crystal & space group & system & expt. & method & remark & result \\
\hline
wurtzite AlSb & P63mc & Sb vacancy, in the growth that favours it most & - & r²SCAN+rVV10 with HSE06 band edges & further charges may be stable & formation energy at the VBM for charge state -3 6.01 eV \\
ordered Sc2Mo0.5W0.5O6 & Amm2, No. 38 & - & - & PET-OMAD-S (machine-learned potential) & - & volume per atom 12.0 Å³/atom \\
ruthenium zinc phosphide Ru2ZnP & P4/mmm, No. 123 & - & - & PET-MAD-S 1.6 (machine-learned potential) & - & frequency of the lowest Γ-point optical mode (negative values denote imaginary frequencies) 97.17 cm^-1 \\
ordered Mg0.5Cd0.5SnAs2 & I-4, No. 82 & T = 600 K & - & r²SCAN+rVV10 & - & κL ∥ a (within one 100 nm grain) 1.8 W/m-K; lattice thermal conductivity κL of an individual 100 nm crystallite along the b axis 1.8 W/m-K; single-grain lattice thermal conductivity κl (c axis, 100 nm grain) 1.6 W/m-K \\
Pd3Fe intermetallic & P63/mmc, No. 194 & - & Pd3Fe (Pm-3m): band gap = 0 eV (a metal, no gap) & DFT (LDA) & - & calculated energy band gap 0.00 eV \\
strontium calcium ruthenium oxide Sr2CaRuO6 & I4/m, No. 87 & -0.8% isotropic strain within the (001) plane & - & DFT-r2SCAN & - & volume per atom 13.4 Å³/atom \\
ZnGaAsS & R3m, No. 160 & - & - & a fit to the RPA's screening (on r²SCAN's bands) & - & range-separation parameter μ 1.24 Å⁻¹ \\
LaPt4CuGa2 intermetallic & C2/m, No. 12 & -0.75% isotropic strain within the (001) plane & - & DFT-PBEsol & doubtful: it relaxed to a cell whose proportions differ from the given one's by over 8% & volume per atom 16.9 Å³/atom \\
silver cadmium titanium sulfide Ag2CdTiS4 & I-42m, No. 121 & - & - & r²SCAN shifted to the HSE06 gap & - & index of refraction at 589 nm for light polarized perpendicular to the c-axis 2.85; real part of the refractive index for E ∥ c at 589 nm 2.98 \\
MnAl2TiO6 & R3 & at 600 K & - & r²SCAN+U & - & median phonon mean free path for heat conduction 24 nm; median group velocity vg of the heat carriers 4.6 km/s; median relaxation time of heat-carrying phonons 4.2 ps \\
interface between scandium(0001) and rock salt-type potassium bromide (110) & - & - & - & r²SCAN+rVV10 with HSE06 band edges & - & electron injection barrier 0.74 eV \\
AgPt2Se4 & Fd-3m & - & - & DFT-r2SCAN & - & calculated energy band gap 0.00 eV \\
Sc10RuRhPd6CuHg & P4mm, No. 99 & - & - & DFT-r2SCAN & - & volume per atom 17.8 Å³/atom \\
VPd3Au2 & C2/m & - & - & DFT-r2SCAN & - & minimum V–Pd interatomic distance 2.65 Å; minimum Pd–Au interatomic distance 2.72 Å; Au–Au nearest-neighbor distance 2.83 Å \\
scandium sulfide Sc3S & Cmcm, No. 63 & - & - & DFT-r2SCAN & - & temperature derivative of thermal pressure in the a direction at 300 K 2.8 MPa/K; temperature derivative of thermal pressure in the b direction at 300 K 2.1 MPa/K; thermal pressure coefficient along the c axis at 300 K 3.2 MPa/K \\
ordered ZnGe0.5Si0.5As2 & I-4, No. 82 & - & - & DFT-r2SCAN & - & length of lattice vector a 5.640 Å; c 11.06 Å; crystal density 5.014 g/cm3; mean NN distance 2.397 Å; mean As–neighbor distance (4 nearest neighbors) 2.427 Å \\
Sr4SnO6 & R-3c & - & - & PBEsol, with HSE06's band energies & - & acoustic phonon contribution to electron resistivity (to the nearest 5%) 0.00 %; electron transport relaxation time τe 17 fs; μe (best axis, full e–ph matrix elements) 91 cm² V⁻¹ s⁻¹; magnitude of the thermoelectric power α for electron doping of 10¹⁸ cm⁻³ within that model 310 μV K⁻¹; electron density-of-states effective mass (HSE06) 0.36 m0; in-plane (basal) mobility of electrons in a uniaxial crystal 79 cm² V⁻¹ s⁻¹ \\
Ti2AlN/Cd2SeTe(001) & - & - & - & DFT-r2SCAN & - & interfacial energy σ -0.81 J m⁻² \\
TaPt2S2Se4 & P3m1, No. 156 & +2% strain along the [11-20] axis, no transverse cell relaxation & - & r²SCAN+D3(BJ) & - & mean density of states in a window of roughly ±0.2 eV centred on EF 0.262 states/eV per atom; strain energy per atom 3.981 meV atom⁻¹; uniaxial stress (+ tensile, − compressive) 3.007 GPa \\
K5IO6 & C2/m, No. 12 & - & - & DFT-r2SCAN & - & volume per atom 17.2 Å³/atom \\
strontium magnesium tin germanide SrMg2SnGe & I4mm, No. 107 & - & - & DFT-r2SCAN & - & bulk modulus K 46 GPa \\
lithium copper oxide LiCu6O8 & Pc, No. 7 & - & - & DFT-r2SCAN & - & maximum local magnetic moment 0.50 μB; spontaneous magnetization 0.00 T; energetic preference for ferromagnetism over the lowest-lying alternative ordering -14 meV per magnetic atom \\
LaAuZn & P63/mmc & - & - & DFT-r2SCAN & - & 5d orbital population per La atom (occupied states) 2.5; occupied La 5d band centre relative to EF -2.34 eV; 4f orbital population per La atom (occupied states) 0.2; occupied La 4f band centre relative to EF -1.78 eV; 5d orbital population per Au atom (occupied states) 9.6; occupied Au 5d band centre relative to EF -4.93 eV \\
TiV(PO4)2 & P1, No. 1 & - & - & r²SCAN+U shifted to the HSE06 gap & - & calculated absorption edge offset above Eg 0.02 eV; absorption threshold for vertical transitions at α = 10 μm⁻¹ 1.71 eV; α_direct at λ = 589 nm 1.2 per μm; limiting efficiency of a 0.5-micrometre-thick solar cell based on the direct absorption spectrum 24.2 % \\
Li2LaNpO2Te2 & P4mm, No. 99 & - & - & DFT-r2SCAN & - & unsigned on-site spin magnetic moment (Np, w/ SOC) 3.23 μB \\
sodium aluminum oxide Na7Al3O8 & P-1, No. 2 & - & - & DFT-r2SCAN & - & C45 0.8 GPa; C46 -2.3 GPa; C56 -2.9 GPa \\
F-43m InAs(110) on Pca21 ZrO2(110) & - & - & - & r²SCAN+rVV10 with HSE06 band edges & - & valence-band edge of InAs above that of ZrO2 3.03 eV; conduction-band edge of InAs above that of ZrO2 -2.18 eV \\
Fe3As & P63/mmc & spins parallel & - & PBEsol+SOC & - & net magnetization 1.50 μB per atom \\
lanthanum titanium oxide La2Ti3O9 & P-1, No. 2 & valence-band holes & - & HSE06+SOC & - & Seebeck coefficient at 300 K and a carrier concentration of 1e+18 cm⁻³ 683 μV K⁻¹; Seebeck coefficient at 300 K and a carrier concentration of 1e+19 cm⁻³ 485 μV K⁻¹; Seebeck coefficient at 300 K and a carrier concentration of 1e+20 cm⁻³ 288 μV K⁻¹; Seebeck coefficient at 300 K and a carrier concentration of 1e+21 cm⁻³ 101 μV K⁻¹ \\
NiSnTe & Pmn21 & - & - & DFT-r2SCAN & - & Fermi-level DOS projected onto Ni 3d orbitals (per eV per Ni atom) 0.44; Fermi-level DOS projected onto Sn 5s orbitals (per eV per Sn atom) 0.084; Fermi-level DOS projected onto Sn 5p orbitals (per eV per Sn atom) 0.18; Fermi-level DOS projected onto Te 5s orbitals (per eV per Te atom) 0.031; Fermi-level DOS projected onto Te 5p orbitals (per eV per Te atom) 0.34 \\
barium manganese fluoride BaMn2F6 & P-31m, No. 162 & - & - & r²SCAN+U & - & bulk modulus K 59 GPa \\
thallium cerium palladium selenide TlCePdSe3 & P21/m, No. 11 & - & - & r²SCAN+rVV10 & - & 4d orbital population per Pd atom (occupied states) 9.1; occupied Pd 4d band centre relative to EF -2.73 eV; 4p orbital population per Se atom (occupied states) 4.4; occupied Se 4p band centre relative to EF -2.70 eV \\